| Formula | Space group | Functional | Result |
|---|---|---|---|
| cubic SnCa2 | - | PET-OMat-S (machine-learned potential) | volume of the conventional unit cell (Z = 4) 433.6 Å³; volume per atom 36.13 Å³ |
| orthorhombic Y2CaO4 | Cmcm, orthorhombic | PET-OMAD-S (machine-learned potential) | cell volume V (Z = 4) 387.4 Å³ |
| orthorhombic In3Fe2Mn | Cmmm, orthorhombic | HSE06 | volume of the conventional unit cell 217.7 Å³; number of atoms in the cell 12; volume per atom 18.14 Å³ |
| tetragonal GaNb4Sb2 | I4/mcm, tetragonal | r2SCAN | unit-cell volume (Z = 4) 547.4 Å³ |
| monoclinic TaMnS4 | P2/m, monoclinic | r2SCAN+rVV10 | unit cell volume (Z = 1) 118.0 Å³ |
| orthorhombic ordered ScNi2Si0.5Ge0.5C | Amm2, orthorhombic | r2SCAN | volume of the conventional unit cell (20 atoms) 249.0 Å³ |
| monoclinic Hg2Ag2SiSe3S2 | C2, monoclinic | r2SCAN | unit cell volume 998.4 Å³; number of atoms in the cell 40 |
| orthorhombic Cu2TaTi | Pmmm, orthorhombic | revPBE | unit cell volume (4 atoms) 59.70 Å³ |
| InAlSe3 | R-3c | MACE-MPA-0 (machine-learned potential) | unit cell volume (hexagonal axes, 30 atoms) 704.3 Å³; volume per atom 23.48 Å³ |
| orthorhombic AlZnF5 | Immm, orthorhombic | r2SCAN | cell volume 160.9 Å³; number of formula units Z 2; volume per atom 11.49 Å³ |
| cubic Ni4Cu3LaO12 | Im-3, cubic | r2SCAN+U | cell volume 381.6 Å³; number of formula units Z 2 |
| trigonal Ni4Pt3Ge4 | P3m1, trigonal | MACE-MPA-0 (machine-learned potential) | unit cell volume (Z = 1) 159.0 Å³ |